First-principles data

Zr2GaN (space group R-3m, No. 166) by r²SCAN → volume of the conventional unit cell (hexagonal axes, 12 atoms) 192.7 Å³
BaLaNiPd (space group Pmmn, No. 59) by r²SCAN+rVV10 → volume of the conventional unit cell (8 atoms) 212.8 Å³
Ni4Ga4SiGe (space group C2/m, No. 12) by PBEsol → volume of the conventional unit cell 265.9 Å³, number of formula units Z 2
cubic perovskite YRh3B by r²SCAN+rVV10 → volume of the conventional unit cell (Z = 1) 72.10 Å³, volume per atom 14.42 Å³
Zn3H2Cl4 (space group Fdd2) by HSE06 → volume of the conventional unit cell 1716 Å³, number of formula units Z 8
double perovskite Sr2CrSbO6 (space group I4/m, No. 87) by r²SCAN+U → volume of the conventional unit cell 244.8 Å³, number of formula units Z 2
trigonal Mg3Bi2 by PET-OMat-S (machine-learned potential) → volume of the conventional unit cell 143.3 Å³, number of atoms in the cell 5, volume per atom 28.66 Å³
NaNSiO (space group R3m) by LDA → volume of the conventional unit cell (hexagonal axes) 177.3 Å³, number of formula units Z 3
CsInCl3 (space group Pm-3m, No. 221) by MACE-MPA-0 (machine-learned potential) → volume of the conventional unit cell 165.0 Å³, number of atoms in the cell 5, volume per atom 32.99 Å³
NaCuBr2 (space group P4/mmm, No. 123) by LDA → volume of the conventional unit cell 81.35 Å³, number of atoms in the cell 4, volume per atom 20.34 Å³
Hf2N2O (space group I4/mmm, No. 139) by WC → volume of the conventional unit cell 171.4 Å³, number of formula units Z 2, volume per atom 17.14 Å³
In3Ga2P5 (space group I-4m2, No. 119) by PET-OMAD-S (machine-learned potential) → volume of the conventional unit cell 464.3 Å³, number of formula units Z 2, volume per atom 23.21 Å³
NbIr3 (space group Pm-3m) by SevenNet-l3i5 (machine-learned potential) → volume of the conventional unit cell 60.77 Å³, number of formula units Z 1
Sn2SiGeO8 (space group Pmma, No. 51) by PBEsol → volume of the conventional unit cell 248.8 Å³, number of formula units Z 2
cubic HfO2 (space group Fm-3m, No. 225) by r²SCAN → volume of the conventional unit cell 127.4 Å³, number of atoms in the cell 12, volume per atom 10.62 Å³
MgMoSe4 (space group C2/c) by r²SCAN+rVV10 → volume of the conventional unit cell 587.6 Å³, number of formula units Z 4
CaCoO (space group P4_2/mmc, No. 131) by PBEsol → volume of the conventional unit cell 84.13 Å³, number of formula units Z 2
Cs4Ni3F10 (space group Cmce, No. 64) by r²SCAN+U → volume of the conventional unit cell 1220 Å³, number of atoms in the cell 68
CaBiSbO4 (space group C2/m, No. 12) by SevenNet-l3i5 (machine-learned potential) → volume of the conventional unit cell 488.3 Å³, number of atoms in the cell 28
AuTeI (space group P2_1/c, No. 14) by HSE06 → volume of the conventional unit cell 440.0 Å³, number of formula units Z 4
ZnNi2Ga (space group P4/mmm) by TM → volume of the conventional unit cell 46.67 Å³, number of atoms in the cell 4, volume per atom 11.67 Å³
PbHg2ZnTe4 (space group Pmm2) by SevenNet-0 (machine-learned potential) → volume of the conventional unit cell 298.3 Å³, number of formula units Z 1
AlWO4 (space group Cmmm, No. 65) by MACE-MPA-0 (machine-learned potential) (remark: doubtful: it relaxed to a cell whose proportions differ from the given one's by over 8%) → volume of the conventional unit cell (Z = 2) 127.7 Å³, volume per atom 10.64 Å³
SiGe3C4 (space group Amm2, No. 38) by HSE06 → volume of the conventional unit cell 191.7 Å³, number of atoms in the cell 16, volume per atom 11.98 Å³
CaZn2As2 (space group P-3m1, No. 164) by PBE+D3(BJ) → volume of the conventional unit cell 101.6 Å³, number of formula units Z 1
K2FeF4 (space group I4/mmm) by HSE06 → volume of the conventional unit cell 227.9 Å³, number of atoms in the cell 14
Sr2RhZrO6 (space group C2/m, No. 12) by r²SCAN → volume of the conventional unit cell 258.6 Å³, number of formula units Z 2
Tl3Mn2ZrTe6 (space group C2/m, No. 12) by r²SCAN+rVV10 → volume of the conventional unit cell 715.9 Å³, number of formula units Z 2
Ta3Nb3W4Mo2 (space group I4/mmm) by MACE-MPA-0 (machine-learned potential) → volume of the conventional unit cell 408.6 Å³, number of atoms in the cell 24
Hf4GaGeSi2 (space group P-6m2, No. 187) by r²SCAN → volume of the conventional unit cell (8 atoms) 158.6 Å³
NaAgYInI6 (space group R3, No. 146) by r²SCAN → volume of the conventional unit cell (hexagonal axes, 30 atoms) 1197 Å³
CdMg3O4 (space group P-4m2, No. 115) by LAK → volume of the conventional unit cell 104.5 Å³, number of formula units Z 1